1. Nb3AlO6 in R-3: DFT-r2SCAN unit cell volume (hexagonal axes) 753.6 Å³, number of atoms in the cell 60
2. Zn2Sn2As3Sb in P1: PET-MAD-S 1.6+D3(BJ) (machine-learned potential) unit cell volume 210.1 Å³, number of formula units Z 1, volume per atom 26.26 Å³
3. TaSe2 in P-3: r2SCAN+rVV10 volume of the conventional unit cell (39 atoms) 878.7 Å³
4. Nb2CuTe4 in Pm: DFT-r2SCAN unit cell volume 174.6 Å³, number of formula units Z 1
5. ZnCu4Hf in F-43m: LDA+U unit-cell volume (Z = 4) 306.7 Å³, volume per atom 12.78 Å³
6. Mg3SiGe2N6 in C2/m: DFT-PBEsol volume of the conventional unit cell (24 atoms) 218.9 Å³
7. HfTiPb2O6 in P4/mmm: SevenNet-l3i5 (machine-learned potential) cell volume 134.2 Å³, number of formula units Z 1
8. delafossite CuYO2 in R-3m: MACE-MPA-0 (machine-learned potential) volume of the unit cell (hexagonal axes) 191.0 Å³, number of formula units Z 3